Computed values

At the r²SCAN level, Bi3InO7 (space group C2221) (remark: has imaginary modes) shows a phonon ω_min (imaginary modes negative) of -469 cm^-1. According to r2SCAN+rVV10, Mo3Te2S4 (space group P3m1) (remark: has imaginary modes) has a phonon ω_min (imaginary modes negative) of -11 cm^-1. At the r2SCAN+rVV10 level, Sn3CaSe4 (space group Cmmm) (remark: has imaginary modes) shows a phonon ω_min (imaginary modes negative) of -26 cm^-1. According to r²SCAN, ZrInF5 (space group C2/c) (remark: has imaginary modes) has a phonon ω_min (imaginary modes negative) of -52 cm^-1, a max. phonon frequency of 622 cm^-1 and a highest zone-center longitudinal optical phonon frequency of 622 cm^-1. At the r2SCAN+rVV10 level, LaPSe4 (space group P21/m) (remark: has imaginary modes) shows a phonon ω_min (imaginary modes negative) of -32 cm^-1, a max. phonon frequency of 486 cm^-1 and a highest zone-center longitudinal optical phonon frequency of 483 cm^-1. According to r²SCAN, CaSnC2O6 (space group R-3) (remark: has imaginary modes) has a phonon ω_min (imaginary modes negative) of -97 cm^-1, a max. phonon frequency of 1520 cm^-1 and a highest zone-center longitudinal optical phonon frequency of 1520 cm^-1. At the r²SCAN level, Ti4Ag2O9 (space group C2/m) (remark: has imaginary modes) shows a phonon ω_min (imaginary modes negative) of -45 cm^-1, a max. phonon frequency of 1000 cm^-1 and a highest zone-center longitudinal optical phonon frequency of 1000 cm^-1.